Simulation summary

We ran r2SCAN+rVV10 on C24H28EuLiN8S4 (C2, monoclinic) and found that its calculated energy band gap is 0.32 eV.
We ran DFT (r2SCAN) on LuPt2B (P6222, hexagonal) and found that its mean ε2 over 800–2500 nm (interband only, no Drude term) is 34.
We ran DFT (r2SCAN) on the neutral V_Fe defect in FeNiGa (P-3m1, trigonal) and found that its net moment change per monovacancy (ΔM_vac) is -1.76 μ_B.
We ran DFT (r2SCAN) on Cr4RhIr (F-43m, cubic) and found that its optical reflectivity R at 450 nm is 70 %, its optical reflectivity R at 550 nm is 67 %, its optical reflectivity R at 633 nm is 65 % and its optical reflectivity R at 650 nm is 65 %.
When CsLiGeF6 (P312, trigonal) (+3% equibiaxial strain in (0001), other strain components zero) is calculated with HISS, the calculated energy band gap is 9.56 eV.
When HfZr2N (Immm, orthorhombic) is calculated with DFT (r2SCAN), the free-carrier plasma frequency is 3.69 eV, the Fermi velocity vF (rms) is 4.58 ×10⁵ m/s, the λ × ρ0 is 17.2 ×10⁻¹⁶ Ω m², the minimum plasma energy ħω_p is 2.74 eV, the max. plasma freq. is 4.95 eV and the best-axis ρλ is 9.91 ×10⁻¹⁶ Ω m².
When nickel(II) hexafluorosilicate (R-3, rhombohedral) is calculated with r2SCAN+U, the elastic stiffness constant C11 is 91.9 GPa, the elastic stiffness constant C12 is -12.8 GPa, the elastic stiffness constant C13 is 37.7 GPa, the elastic stiffness constant C33 is 134 GPa, the elastic stiffness constant C44 is 69.4 GPa and the elastic stiffness constant C14 is -29.5 GPa.
When LaInAl2N4 (I-4) is calculated with DFT-PBEsol, the me* is 0.22 m₀.
We ran DFT-PBEsol on BaSr3Mg2Sb2As2 (Cm, monoclinic) and found that its E_f is -1.00 eV/atom.
When MnRhCuGa (F-43m, cubic) is calculated with DFT (r2SCAN), the free-carrier plasma frequency is 4.43 eV, the Fermi velocity vF (rms) is 5.12 ×10⁵ m/s and the λ × ρ0 is 13.4 ×10⁻¹⁶ Ω m².
When Ti substituting for Zr in ZrRu3C (Pm-3m) (1 in 8) is calculated with DFT-PBEsol, the substitutional energy is 0.60 eV.
We ran r2SCAN with HSE06 band edges on C on N's site in Ba(N3)2 (P21/m) (site 2e at 0.35 0.25 0.89, in equilibrium with the phases into which the crystal would decompose) and found that its defect formation energy at mid-gap is 1.38 eV.
We ran DFT (r2SCAN) on Ca3Cu6Sn5 (Immm, orthorhombic) and found that its ε′(633 nm) is -4.3 and its Im(ε) at 633 nm is 18.
We ran HSE06 + SOC on holes in arsenious sulfide (C2/m, monoclinic) and found that its S at carrier concentration 1e+18 cm⁻³ and T = 900 K is 730 uV/K, its S at carrier concentration 1e+19 cm⁻³ and T = 900 K is 539 uV/K, its S at carrier concentration 1e+20 cm⁻³ and T = 900 K is 342 uV/K and its S at carrier concentration 1e+21 cm⁻³ and T = 900 K is 152 uV/K.
We ran DFT (r2SCAN) on BiSc(BO3)2 (R-3, rhombohedral) and found that its E above hull is 0.0 meV per atom, its atomisation energy per atom is 6.21 eV/atom, its crystallographic density Dx is 5.41 g/cm³ and its formation energy with SOC is -2.578 eV/atom.
When the P_Si defect in CaAlSiO4F (C2/c, monoclinic) is calculated with r2SCAN with HSE06 band edges, the PL FWHM (300 K, hole capture, initial charge 0) is 1.20 eV.